{"compound": "cubic ZnS(110) on a trigonal Si3N4(10-10) substrate", "method": "r2SCAN+rVV10 with HSE06 band edges", "valence band offset ΔE_v (positive if lower in Si3N4) [eV]": 0.572, "conduction band offset ΔE_c (positive if lower in Si3N4) [eV]": -2.17}
{"compound": "cubic Y2O3(110) on a bixbyite Gd2O3(110) substrate", "method": "r2SCAN+rVV10 with HSE06 band edges", "remark": "4f levels left out", "valence band offset ΔE_v (positive if lower in Gd2O3) [eV]": -0.182, "conduction band offset ΔE_c (positive if lower in Gd2O3) [eV]": 0.105}
{"compound": "hexagonal MoS2(0001) on a cubic CdTe(111)A substrate, coincidence cell 2", "method": "r2SCAN+rVV10 with HSE06 band edges", "valence band offset ΔE_v (positive if lower in CdTe) [eV]": -0.608, "conduction band offset ΔE_c (positive if lower in CdTe) [eV]": -0.453}
{"compound": "cubic RbI(110) on a trigonal SnSe2(0001) substrate", "method": "r2SCAN+rVV10 with HSE06 band edges", "valence band offset ΔE_v (positive if lower in SnSe2) [eV]": 0.135, "conduction band offset ΔE_c (positive if lower in SnSe2) [eV]": 3.47}
{"compound": "trigonal La2O3(0001) on a K2NiF4-type Ba2ZrS4(001) substrate", "method": "r2SCAN+rVV10 with HSE06 band edges", "valence band offset ΔE_v (positive if lower in Ba2ZrS4) [eV]": -1.15, "conduction band offset ΔE_c (positive if lower in Ba2ZrS4) [eV]": 2.76}
{"compound": "P4/nmm PrSF(001) on Fd-3m Si(110), fit 2", "method": "r2SCAN+rVV10 with HSE06 band edges", "remark": "4f levels left out", "valence band offset ΔE_v (positive if lower in Si) [eV]": -2.09, "conduction band offset ΔE_c (positive if lower in Si) [eV]": -1.13}
{"compound": "α-GaF3(01-12) on a chalcopyrite CuBS2(101) substrate", "method": "r2SCAN+rVV10 with HSE06 band edges", "valence band offset ΔE_v (positive if lower in CuBS2) [eV]": -5.71, "conduction band offset ΔE_c (positive if lower in CuBS2) [eV]": -0.680}
{"compound": "hexagonal LaSeF(10-10) on an orthorhombic Sb2Se3(100) substrate", "method": "r2SCAN+rVV10 with HSE06 band edges", "valence band offset ΔE_v (positive if lower in Sb2Se3) [eV]": 0.137, "conduction band offset ΔE_c (positive if lower in Sb2Se3) [eV]": 1.24}
{"compound": "cubic GaAs(110) on a trigonal MgO2H2(0001) substrate, coincidence cell 2", "method": "r2SCAN+rVV10 with HSE06 band edges", "valence band offset ΔE_v (positive if lower in MgO2H2) [eV]": 0.524, "conduction band offset ΔE_c (positive if lower in MgO2H2) [eV]": -4.71}
{"compound": "rhombohedral RbPrSe2(0001) on a trigonal TiS2(0001) substrate", "method": "r2SCAN+rVV10 with HSE06 band edges", "remark": "4f levels left out", "valence band offset ΔE_v (positive if lower in TiS2) [eV]": 0.13, "conduction band offset ΔE_c (positive if lower in TiS2) [eV]": 2.03}
{"compound": "orthorhombic Sr3Sn2O7(100) on a defect chalcopyrite ZnAl2Se4(100) substrate", "method": "r2SCAN+rVV10 with HSE06 band edges", "valence band offset ΔE_v (positive if lower in ZnAl2Se4) [eV]": 1.91, "conduction band offset ΔE_c (positive if lower in ZnAl2Se4) [eV]": 2.81}
{"compound": "rhombohedral ZnPdF6(01-12) on a cubic ZnS(110) substrate", "method": "r2SCAN+rVV10 with HSE06 band edges", "valence band offset ΔE_v (positive if lower in ZnS) [eV]": -2.73, "conduction band offset ΔE_c (positive if lower in ZnS) [eV]": -2.23}
{"compound": "tetragonal CdGeAs2(101) on a tetragonal AgInSe2(101) substrate, coincidence cell 2", "method": "r2SCAN+rVV10 with HSE06 band edges", "remark": "this method missed its lab check", "valence band offset ΔE_v (positive if lower in AgInSe2) [eV]": 0.85, "conduction band offset ΔE_c (positive if lower in AgInSe2) [eV]": 0.42}
{"compound": "cubic SiC2N4(111) on a hexagonal AcBr3(10-10) substrate", "method": "r2SCAN+rVV10 with HSE06 band edges", "valence band offset ΔE_v (positive if lower in AcBr3) [eV]": 0.41, "conduction band offset ΔE_c (positive if lower in AcBr3) [eV]": 1.04}
{"compound": "tetragonal PbTiO3(100) on a half-Heusler DyNiSb(100) substrate", "method": "r2SCAN+rVV10 with HSE06 band edges", "remark": "4f levels left out", "valence band offset ΔE_v (positive if lower in DyNiSb) [eV]": -2.55, "conduction band offset ΔE_c (positive if lower in DyNiSb) [eV]": -0.124}
{"compound": "R3m GeTe(11-20) on Ia-3 Lu2O3(110)", "method": "r2SCAN+rVV10 with HSE06 band edges", "valence band offset ΔE_v (positive if lower in Lu2O3) [eV]": 3.24, "conduction band offset ΔE_c (positive if lower in Lu2O3) [eV]": -1.77}